Q: What does r2SCAN give for MnZn₆ in Fm-3m?
A: The Curie-Weiss temperature θCW is -907 K.

Q: What does r2SCAN give for CsRb₃Os₂O₈ in P-3m1?
A: The Curie-Weiss temperature θCW is -17 K.

Task: estimate the r2SCAN+U result for Ba₃NbV₂O₉ in Cm.
Answer: Curie-Weiss temperature θCW 51 K

Q: What does r2SCAN+U+rVV10 give for MnHfF6 in C2/m?
A: The Curie-Weiss temperature θCW is -0.96 K.

Task: estimate the r2SCAN+U+rVV10 result for LiTl3Mn2Cl8 in P-3m1.
Answer: Curie-Weiss temperature θCW -11 K

Task: estimate the r2SCAN+U result for Rb₂KMoF₆ in Fm-3m.
Answer: Curie-Weiss temperature θCW -1.0 K

Task: estimate the r2SCAN+U result for Cs3VOF5 in I4mm.
Answer: Curie-Weiss temperature θCW -0.23 K

Task: estimate the r2SCAN result for La₁₂Co₆Zn in Im-3.
Answer: Curie-Weiss temperature θCW 193 K

Q: What does r2SCAN+U give for Mg₂ZnNiO₄ in P2/m?
A: The Curie-Weiss temperature θCW is 0.35 K.

Task: estimate the r2SCAN result for RhAs₂O₆ in C2/m.
Answer: Curie-Weiss temperature θCW -29 K

Q: What does r2SCAN give for double perovskite Ca₂ScOsO₆?
A: The Curie-Weiss temperature θCW is -272 K.

Q: What does r2SCAN+rVV10 give for Tl3Bi2TiTe6 in C2/m?
A: The Curie-Weiss temperature θCW is 30 K.